Formula & Space group & Case & Theory & Remark & Result & expt. \\
\hline
TiCoGe & P-62m & -2.4% uniaxial strain along [11-20] & PET-OMat-S (machine-learned potential) & without LO-TO splitting & highest Γ-point phonon frequency 312 cm⁻¹ & - \\
orthorhombic Tm2PbSe4 & Pnma, no. 62 & - & r2SCAN+rVV10 & without LO-TO splitting & highest Γ-point phonon frequency 214 cm⁻¹ & - \\
Pb3ZrTi2O9 & Cm & N on O's site, site 4b at 0.2 0.25 -0.03 & r2SCAN with HSE06 band edges & - & trap depth Ec − Et (3+/2+) 2.99 eV; trap level Et − Ev (2+/-) 0.88 eV; trap depth Ec − Et (2+/-) 2.51 eV & - \\
RuSi2 & Cmce & - & r²SCAN & - & shear elastic modulus 123 GPa; elastic modulus (E) 306 GPa; Poisson's ratio 0.25; theoretical density 6.25 g cm⁻³; B 200 GPa; universal anisotropy factor AU 0.07 & - \\
monoclinic Zr2URb2Se6 & C2/m, no. 12 & - & r2SCAN+rVV10 & - & shortest Zr–Se bond length 2.73 Å; shortest U–Se bond length 2.88 Å; shortest Rb–Se bond length 3.35 Å & - \\
α-tungsten monoboride & I4_1/amd, no. 141 & - & r²SCAN & - & mean atoms-in-molecules (AIM) charge on W 0.82 e; mean atoms-in-molecules (AIM) charge on B -0.82 e & - \\
tetragonal AlAuZn2Se4 & I-42m, no. 121 & carriers: electrons & a thermal average over PBEsol's bands (fitted to HSE06's) & - & electron conductivity effective mass (HSE06) 0.138 m_e & - \\
triclinic Li3B7O12 & P-1, no. 2 & - & r²SCAN & - & static k value 5.5 & - \\
Na5AcO4 & C2/m & - & r2SCAN + spin-orbit coupling & - & valence-band spin splitting Δv 0.00 meV; VB spin-splitting coefficient α 0.00 eV Å; energy separation of the spin-split conduction bands 0.00 meV; spin-splitting strength α in the conduction band 0.00 eV Å & - \\
tetragonal InAg2BaTe4 & I-42m, no. 121 & - & r2SCAN+rVV10 & - & shear elastic modulus 14.9 GPa; elastic modulus (E) 39.6 GPa; Poisson's ratio 0.33; theoretical density 6.26 g cm⁻³; B 34.6 GPa; universal anisotropy factor AU 0.61 & - \\
tetragonal Bi3Ba4O10 & I4/mmm, no. 139 & - & r²SCAN & - & light transmittance τv of a 10 nm layer 96 %; width of the energy range where the principal components of Re ε differ in sign 0.27 eV; ⟨ε2^inter⟩ (800–2500 nm) 4.8 & - \\
trigonal NiCoTi & P-3m1, no. 164 & - & r²SCAN & - & shortest Ti–Co bond length 2.43 Å; shortest Ni–Ni distance 2.49 Å & - \\
orthorhombic MoW14Zr & Cmmm, no. 65 & - & r²SCAN & - & ε″ (interband, 3 eV) 20; ε″ (interband, 5 eV) 20 & - \\
cubic HfMnBa2O6 & Fm-3m, no. 225 & T = 300 K & r2SCAN+U & - & κL 11 W/mK; κL (isotopically pure) 11 W/mK; phonon thermal conductivity κph in grains of size 100 nm 6.1 W/mK; lattice thermal diffusivity αL 4.1 mm²/s; constant-volume heat capacity 2.57 MJ/(m³ K); mode-heat-capacity-weighted average anharmonic linewidth as a percentage of frequency 1.3 & - \\
α-PbO2-type tin dioxide & - & carbon on the oxygen site & r2SCAN with HSE06 band edges & further charges may be stable & trap level Et − Ev (4+/2+) 1.99 eV; trap depth Ec − Et (4+/2+) 1.14 eV; trap level Et − Ev (2+/+) 2.16 eV; trap depth Ec − Et (2+/+) 0.97 eV; trap level Et − Ev (+/0) 2.77 eV; donor ionization energy (+/0) 0.37 eV & - \\
K4VBr6 & R-3c & - & HSE & - & calculated energy band gap 4.21 eV & - \\
monoclinic AuPdBi2O6 & P2_1/c, no. 14 & - & r²SCAN & - & effective mass of electrons at an angle of 6° to the crystallographic a axis 0.79 m_e; electron effective mass along b 0.80 m_e; electron effective mass along a direction 6° from the reciprocal axis c* 4.3 m_e & - \\
triclinic SnTiCa2Si2O10 & P-1, no. 2 & - & r2SCAN+rVV10 & - & bulk modulus B 131 GPa & - \\
Mg3NiAu4 & P4/mmm & - & r²SCAN & - & Ni 3d projected DOS at the Fermi level (states/eV per Ni atom) 1.22; Au 5d projected DOS at the Fermi level (states/eV per Au atom) 0.060 & - \\
monoclinic PdCo2Te3 & P2_1/m, no. 11 & - & r2SCAN+rVV10 & - & Co 3d projected DOS at the Fermi level (states/eV per Co atom) 0.69; Pd 4d projected DOS at the Fermi level (states/eV per Pd atom) 0.27; Te 5s projected DOS at the Fermi level (states/eV per Te atom) 0.009; Te 5p projected DOS at the Fermi level (states/eV per Te atom) 0.42 & - \\
monoclinic In5RbS8 & C2/m, no. 12 & barium on the rubidium site & r2SCAN with HSE06 band edges & - & trap level Et − Ev (+/0) 2.33 eV; donor ionization energy (+/0) 0.01 eV & - \\
L21 GaNi2Sc(111) & - & top layer a half layer of Sc, then Ni & r²SCAN & - & WF 2.89 eV & - \\
SiTeS & P21/c & temperature: 300, mass of: Si, mass: 72.6 & Boltzmann equation in r2SCAN+D4, with Si's mass set to 72.6 & - & directionally averaged κL at 300 K from the r2SCAN phonon BTE with one element's mass altered 1.68 W/mK; r2SCAN Boltzmann-transport lattice thermal conductivity κl along the best-conducting direction at 300 K after mass substitution on one element 2.91 W/mK; lattice thermal conductivity along the least conductive direction at 300 K (BTE, r2SCAN, one element's atomic mass modified) 0.62 W/mK; lattice thermal conductivity anisotropy κ_max/κ_min at 300 K with one element's mass changed (BTE, r2SCAN) 4.70; r2SCAN BTE isotope-pure κph at T = 300 K, averaged over directions, with one element assigned a different mass 1.71 W/mK; mean fractional linewidth ⟨Γ/ω⟩ at T = 300 K from the phonon BTE (r2SCAN, one element assigned a different mass) 1.37 % & - \\
LiBe2AlSe4 & I-42m & - & r²SCAN & - & enthalpy of formation -1.05 eV per atom & - \\
Mo3Ga8 & C2/m & - & r²SCAN & - & Drude plasma frequency 0.88 eV; rms electron group velocity at EF 2.77 ×10⁵ m/s; λ × ρ0 198 ×10⁻¹⁶ Ω m²; ωp,min 0.71 eV; largest principal plasma frequency 1.05 eV; ρ × λ (best axis) 172 ×10⁻¹⁶ Ω m² & - \\
tetragonal Zn4AuPt3 & P4/mmm, no. 123 & - & r²SCAN & - & shear elastic modulus 54.2 GPa; elastic modulus (E) 147 GPa; Poisson's ratio 0.36; theoretical density 14.9 g cm⁻³; B 174 GPa; universal anisotropy factor AU 0.47 & - \\
orthorhombic InPd3Nb12 & Pmmm, no. 47 & neutral vacant niobium site (site 1 of 5), 32 atoms per supercell, pure elements as reference & GGA-PBEsol & - & formation energy E_f 2.67 eV & - \\
B-tantalum pentoxide & - & silicon on the tantalum site & r2SCAN with HSE06 band edges & - & trap level Et − Ev (3+/-) 1.44 eV; trap depth Ec − Et (3+/-) 3.26 eV & - \\
NiSi2/CdSe(10-10) & - & - & r2SCAN with HSE06 band edges & this method failed a lab check: a barrier's change between two contacts on one III–V crystal; this method failed a lab check: a barrier's change between two nitrides or other such compounds on Si or Ge & electron barrier height 0.15 eV; hole barrier height 1.27 eV & - \\
orthorhombic CuYSe2 & Pnma, no. 62 & - & r²SCAN & - & energy above the convex hull 13 meV per atom; cohesive energy Ec 4.69 eV per atom; theoretical density 5.49 g cm⁻³ & CuYSe2 (trigonal, P-3): density = 5.57 g/cm³ (X-ray) \\
rhombohedral Fe3Ti2Sb2(11-20) & R3m, no. 160 & 8.3 Å thick film & r²SCAN & doubtful: the gap is so narrow that the bands may be crossed or inverted & calculated smallest valence-to-conduction band gap at the same k-point 0.107 eV & - \\
monoclinic AlBN2 & Pm, no. 6 & +1.5% biaxial strain parallel to (100) & HSE & - & calculated smallest valence-to-conduction band gap at the same k-point 4.521 eV & - \\